{"compound": "MnAlZrO₅", "space_group": "Pbam", "method": "r2SCAN+U", "cell volume (32 atoms) [Å³]": 322.2, "volume per atom [Å³]": 10.07}
{"compound": "In2GeSiO7", "space_group": "Cm", "method": "GGA-PBE", "cell volume [Å³]": 284.3, "number of atoms in the cell": 22}
{"compound": "K2CdPb", "space_group": "Cmcm", "method": "r²SCAN", "cell volume (Z = 4) [Å³]": 620.0}
{"compound": "Ba3Sb2S4Te2", "space_group": "R-3m", "method": "BEEF-vdW", "cell volume (hexagonal axes) [Å³]": 1085, "number of atoms in the cell": 33}
{"compound": "MgTiF₆ (magnesium hexafluorotitanate)", "space_group": "R3̄", "method": "GGA-PBEsol", "cell volume (hexagonal axes) [Å³]": 342.3, "number of formula units Z": 3}
{"compound": "Ti₂NbSn", "space_group": "Fm3̄m", "method": "GGA-PBEsol", "cell volume [Å³]": 276.8, "number of formula units Z": 4}
{"compound": "MgSc₈In₂₂TcS₄₈", "space_group": "R3", "method": "r²SCAN", "cell volume (hexagonal axes) [Å³]": 5246, "number of atoms in the cell": 240, "volume per atom [Å³]": 21.86}
{"compound": "Na₂MoCl₄F₂", "space_group": "C2/m", "method": "PET-OMat-S (machine-learned potential)", "cell volume [Å³]": 391.5, "number of atoms in the cell": 18}
{"compound": "Pb₃Mg₂Se₂Te₃", "space_group": "Immm", "method": "PET-MAD-S 1.6 (machine-learned potential)", "cell volume [Å³]": 590.6, "number of formula units Z": 2}
{"compound": "AlIn2GaP4", "space_group": "Pm", "method": "PET-MAD-S 1.6 (machine-learned potential)", "cell volume (8 atoms) [Å³]": 183.3}
{"compound": "ScAl₃C₃", "space_group": "R3m", "method": "r²SCAN", "cell volume (hexagonal axes) [Å³]": 244.7, "number of atoms in the cell": 21}
{"compound": "Li₂Y", "space_group": "Fd3̄m", "method": "GGA-PBE", "cell volume (24 atoms) [Å³]": 571.0, "volume per atom [Å³]": 23.79}
{"compound": "Zn2SnO4", "space_group": "P4122", "method": "r²SCAN", "cell volume (Z = 4) [Å³]": 324.2}
{"compound": "AlInS2", "space_group": "R3m", "method": "GGA-PBEsol", "cell volume (hexagonal axes) [Å³]": 235.1, "number of formula units Z": 3, "volume per atom [Å³]": 19.59}
{"compound": "TiSHBr", "space_group": "R3m", "method": "HSE06+D3", "cell volume (hexagonal axes, Z = 3) [Å³]": 186.8, "volume per atom [Å³]": 15.57}
{"compound": "NiTeO₃ (nickel tellurite)", "space_group": "R3̄", "method": "r2SCAN+rVV10", "cell volume (hexagonal axes) [Å³]": 424.5, "number of formula units Z": 6}
{"compound": "CoCu₈", "space_group": "I4/mmm", "method": "r2SCAN+rVV10", "cell volume [Å³]": 204.1, "number of atoms in the cell": 18}
{"compound": "GaAlSe₃", "space_group": "Cc", "method": "PET-OMAD-S (machine-learned potential)", "cell volume [Å³]": 490.2, "number of atoms in the cell": 20, "volume per atom [Å³]": 24.51}
{"compound": "La₄AgGa₂", "space_group": "R3̄m", "method": "r²SCAN", "cell volume (hexagonal axes) [Å³]": 628.1, "number of formula units Z": 3, "volume per atom [Å³]": 29.91}
{"compound": "CsRbMgPb", "space_group": "Ama2", "method": "PET-MAD-S 1.6 (machine-learned potential)", "cell volume (Z = 4) [Å³]": 773.6, "volume per atom [Å³]": 48.35}
{"compound": "RbBSe3", "space_group": "P21/c", "method": "GGA-PBEsol", "cell volume [Å³]": 526.3, "number of atoms in the cell": 20}
{"compound": "TaNbB4", "space_group": "Cmmm", "method": "r²SCAN", "cell volume [Å³]": 440.3, "number of formula units Z": 8}
{"compound": "Rh5Ir6Zn", "space_group": "Immm", "method": "r²SCAN", "cell volume [Å³]": 334.6, "number of formula units Z": 2, "volume per atom [Å³]": 13.94}
{"compound": "WMoSiGe₃", "space_group": "Cm", "method": "r²SCAN", "cell volume (12 atoms) [Å³]": 175.5}
{"compound": "Rb₂SnAs₂", "space_group": "Ibam", "method": "HSE", "cell volume [Å³]": 742.4, "number of atoms in the cell": 20}
{"compound": "Fe4Co3Pd", "space_group": "Im-3m", "method": "LDA", "cell volume [Å³]": 180.1, "number of atoms in the cell": 16}
{"compound": "CrMn₂C", "space_group": "Cmcm", "method": "MACE-MPA-0 (machine-learned potential)", "cell volume (16 atoms) [Å³]": 146.9, "volume per atom [Å³]": 9.180}
{"compound": "KNa₂AgAu₂Se₃", "space_group": "C2/m", "method": "r2SCANh", "cell volume [Å³]": 1025, "number of atoms in the cell": 36, "volume per atom [Å³]": 28.48}
{"compound": "BeHgZnTe₃", "space_group": "Imm2", "method": "PET-OMat-S+D3(BJ) (machine-learned potential)", "cell volume (12 atoms) [Å³]": 336.0}
{"compound": "VSi₂C₃", "space_group": "P3m1", "method": "GGA-PBEsol", "cell volume (Z = 1) [Å³]": 63.93, "volume per atom [Å³]": 10.66}
{"compound": "VNi₄As₂", "space_group": "P4₂/mnm", "method": "GGA-PBE", "cell volume [Å³]": 180.7, "number of formula units Z": 2}
{"compound": "WSTe", "space_group": "F4̄3m", "method": "HSE12", "cell volume [Å³]": 1067, "number of formula units Z": 16, "volume per atom [Å³]": 22.22}